Calculated properties

r2SCAN predicts that CoTe5 (cobalt telluride) (P2/m, No. 10) (remark: doubtful) has a volume of the unit cell of 179.1 Å³ and a number of atoms in the cell of 6.
r2SCAN gives Hf10Ga6N (hafnium gallium nitride) (P-31m, No. 162) a unit cell volume of 307.5 Å³, a number of atoms in the cell of 17 and a volume per atom of 18.09 Å³.
MACE-MPA-0 (machine-learned potential) predicts that La2SiO2 (I4/mmm, No. 139) has a volume of the conventional unit cell (Z = 2) of 213.0 Å³.
r2SCAN predicts that ScMo intermetallic (Pm-3m, No. 221) has a unit cell volume (Z = 1) of 37.58 Å³.
PBE predicts that Li4PdPt intermetallic (P6/mmm, No. 191) has a conventional cell volume (Z = 1) of 82.86 Å³.
rVV10 predicts that ordered Hf0.5Zr0.5Br4 (P2, No. 3) has a unit cell volume (10 atoms) of 320.8 Å³.
HSE06 gives Sc4Co5RhSn4 intermetallic (Pm, No. 6) a cell volume V (14 atoms) of 229.3 Å³ and a volume per atom of 16.38 Å³.
HSE06 gives Zr4CoNi intermetallic (I422, No. 97) a volume of the unit cell (12 atoms) of 218.3 Å³.
r2SCAN predicts that Cs2BaPb2Te4 (cesium barium lead telluride) (C2/m, No. 12) has a cell volume V of 810.2 Å³ and a number of atoms in the cell of 18.
LDA gives In2AgPSe2 (I-4m2, No. 119) a unit-cell volume (12 atoms) of 314.8 Å³.
r2SCAN gives Nb3W2Mo2 (R-3m) a cell volume (hexagonal axes, 21 atoms) of 347.5 Å³.
r2SCAN predicts that YCu2Al intermetallic (Fm-3m, No. 225) has a unit cell volume of 264.8 Å³ and a number of formula units Z of 4.